Computed values

C8H11ClN4S (space group P-1); r2SCAN+rVV10; formation energy relative to the convex hull: 242 meV atom⁻¹; cohesive energy Ec: 4.52 eV/atom; ρ_calc: 1.54 g/cm³
CuSnSbSe3 (space group P21/m); HSE06 + SOC; Seebeck coefficient α without doping (third most conductive axis, T = 300 K): -20 μV/K; Seebeck coefficient α without doping (third most conductive axis, T = 600 K): 4 μV/K; Seebeck coefficient α without doping (third most conductive axis, T = 900 K): 20 μV/K
HfNi4P2 (space group P42/mnm); r2SCAN; N(EF) with SOC: 0.77 per eV per atom; E_coh (SOC): 5.24 eV/atom
CaGe2VO6 (space group C2/c); r2SCAN; TN: 86 K; MFA critical temperature Tc: 340 K; paramagnetic Curie temperature θp: -345 K; spin wave (SW) bandwidth WSW: 60 meV; max. magnon speed: 24 km s⁻¹; smallest spin wave velocity: 8.3 km s⁻¹
Sr4SnTe5 (space group I4), at 300 kelvin; r2SCAN+rVV10; phonon frequency below which 50% of the heat is carried: 40 cm⁻¹; phonon frequency below which 90% of the heat is carried: 95 cm⁻¹
LiO8 (space group P-1); PBEsol; density of states within about 0.2 eV of the Fermi energy: 0.325 states/eV per atom
V4GaGe (space group P4/mmm); HSE06; wavenumber of the lowest-lying optical phonon at the Brillouin zone centre (negative if imaginary): 136.5 cm⁻¹
Hf3Mn4Ge4 (space group Immm); r2SCAN; theoretical band gap including spin-orbit coupling: 0.00 eV